Simulation summary

1. Pd2NiSiGe2 [P-4m2, tetragonal]: r2SCAN volume of the conventional unit cell (Z = 1) 88.19 Å³
2. Hf3Nb [Pmm2]: PBEsol volume of the conventional unit cell 81.87 Å³, number of atoms in the cell 4
3. CdI2-type iron dibromide: rev-vdW-DF2 volume of the conventional unit cell 72.64 Å³, number of formula units Z 1, volume per atom 24.21 Å³
4. TlAuI4 [P21/c]: r2SCAN+rVV10 volume of the conventional unit cell (12 atoms) 456.6 Å³
5. PbHgBe2Te4 [P3m1, trigonal]: PET-MAD-S 1.6 (machine-learned potential) volume of the conventional unit cell 242.9 Å³, number of atoms in the cell 8, volume per atom 30.37 Å³
6. HfZrNbS6 [P312, trigonal]: rVV10 volume of the conventional unit cell 195.6 Å³, number of formula units Z 1, volume per atom 21.74 Å³
7. Cd3ZnTe4 [I-42m, tetragonal]: MS-PBEl volume of the conventional unit cell 539.4 Å³, number of formula units Z 2
8. In3B3P2Sb3As [P1, triclinic]: r2SCAN volume of the conventional unit cell 264.7 Å³, number of formula units Z 1, volume per atom 22.05 Å³
9. ScOF [R-3m]: HISS volume of the conventional unit cell (hexagonal axes) 193.3 Å³, number of atoms in the cell 18
10. ordered GeS0.5Te0.5 [Cm, monoclinic]: PBEsol volume of the conventional unit cell 180.8 Å³, number of atoms in the cell 8
11. Ba3SeTe2 [Immm]: PBEsol volume of the conventional unit cell (12 atoms) 474.4 Å³
12. TiSe2S [P21/m]: vdW-DF-cx volume of the conventional unit cell (8 atoms) 158.9 Å³
13. Ce3BiTe2 [P-3m1, trigonal]: r2SCAN+rVV10 volume of the conventional unit cell 202.6 Å³, number of atoms in the cell 6
14. Sr3Sc2Cr2As2O5 [I4/mmm]: PBEsol volume of the conventional unit cell (28 atoms) 444.9 Å³
15. B5SbAs4 [R3m, rhombohedral]: PBEsol volume of the conventional unit cell (hexagonal axes) 434.6 Å³, number of formula units Z 3
16. SnS2 [Fd-3m]: PET-OMat-S (machine-learned potential) volume of the conventional unit cell (Z = 16) 1163 Å³